Crystal	Space group	Theory	Remark	Result
KNaCdSnS<sub>4</sub>	I-4	r2SCAN+D3(BJ)-ATM	-	cell volume V 417.7 Å³; number of atoms in the cell 16; volume per atom 26.10 Å³
HfTa<sub>3</sub>Si<sub>2</sub>	Fmm2	DFT (LDA)	-	volume of the unit cell (Z = 4) 385.1 Å³; volume per atom 16.05 Å³
Ba3SrMg2S6	Cm	PET-OMat-S (machine-learned potential)	-	volume of the unit cell 671.1 Å³; number of atoms in the cell 24
SmBiNi<sub>2</sub>O<sub>6</sub>	R3	r2SCAN+U	-	unit cell volume (hexagonal axes) 363.3 Å³; number of formula units Z 3
Sr2HfGeO6	I4/m	DFT-r2SCAN	-	unit cell volume 246.2 Å³; number of formula units Z 2; volume per atom 12.31 Å³
InAl<sub>2</sub>N<sub>3</sub>	Cm	PET-MAD-S 1.6 (machine-learned potential)	-	unit cell volume 287.3 Å³; number of formula units Z 4; volume per atom 11.97 Å³
Mg<sub>2</sub>Cu<sub>6</sub>B	Fm-3m	PET-MAD-S 1.6 (machine-learned potential)	-	unit cell volume (36 atoms) 448.8 Å³; volume per atom 12.47 Å³
Sr<sub>3</sub>Zr<sub>2</sub>O<sub>7</sub>	I4/mmm	rigid-ion Morse (force field)	-	conventional cell volume (Z = 2) 365.4 Å³
Ti<sub>4</sub>PdCu	Cmmm	DFT-r2SCAN	-	volume of the conventional unit cell 188.4 Å³; number of atoms in the cell 12
In2Al2P3As	R3m	GFN1-xTB (tight binding)	-	unit-cell volume (hexagonal axes, 24 atoms) 576.7 Å³
PtPd<sub>2</sub>In	P4/mmm	vdW-DF3-opt2	-	unit cell volume (Z = 1) 64.29 Å³
MnNiGe	P4/nmm	DFT-r2SCAN	-	unit cell volume (6 atoms) 80.76 Å³
LaCuGa	P-6m2	DFT-r2SCAN	-	unit-cell volume 66.39 Å³; number of atoms in the cell 3
HfZr<sub>3</sub>N<sub>4</sub>	P-6m2	DFT-r2SCAN	-	cell volume 95.57 Å³; number of formula units Z 1
TiPtNiZn	I-4m2	SevenNet-0 (machine-learned potential)	doubtful: it relaxed to a cell whose proportions differ from the given one's by over 8%	volume of the conventional unit cell 111.9 Å³; number of formula units Z 2
Li5BC2	C2/m	DFT-r2SCAN	-	cell volume V (Z = 2) 178.1 Å³
α′-FeCo	-	DFT-r2SCAN	-	volume of the unit cell 22.86 Å³; number of formula units Z 1; volume per atom 11.43 Å³
Bi<sub>2</sub>OS<sub>2</sub>	P4/nmm	r2SCAN+D3(BJ)	-	cell volume 216.6 Å³; number of formula units Z 2; volume per atom 21.66 Å³
SbICl2	P-1	r2SCAN+rVV10	-	unit cell volume 278.5 Å³; number of atoms in the cell 8
BaCdOSe	P6<sub>3</sub>mc	MACE-MPA-0 (machine-learned potential)	-	unit cell volume 211.1 Å³; number of atoms in the cell 8; volume per atom 26.38 Å³
Hf<sub>2</sub>ZrMo<sub>3</sub>N<sub>6</sub>	P-62m	DFT-r2SCAN	-	unit-cell volume (12 atoms) 131.8 Å³; volume per atom 10.98 Å³
In<sub>4</sub>AsSb<sub>3</sub>	P3m1	vdW-DF	-	unit cell volume 297.3 Å³; number of atoms in the cell 8; volume per atom 37.16 Å³
Si4Ge3Sn	Pm	PET-MAD-S 1.6 (machine-learned potential)	-	volume of the conventional unit cell 181.6 Å³; number of formula units Z 1; volume per atom 22.70 Å³
Rb<sub>2</sub>Mn<sub>5</sub>As<sub>4</sub>	Cmcm	DFT-PBE	-	unit-cell volume (44 atoms) 963.2 Å³; volume per atom 21.89 Å³